Computed values

Li2Ba2ThS5 (C2/m) | r²SCAN+rVV10 | ∂E_g/∂p -63.5 meV/GPa | calculated slope of E_g versus the natural logarithm of volume 2.74 eV | calculated V(∂E_g^dir/∂V) 2.95 eV | bulk modulus 43.1 GPa
CuNbO3(110) covered by MgB2(10-10) | r²SCAN+rVV10 with HSE06 band edges (remark: this method failed a lab check: a barrier's change between two metals on one substrate) | Schottky barrier height for electrons 1.14 eV | Schottky barrier height for holes 1.10 eV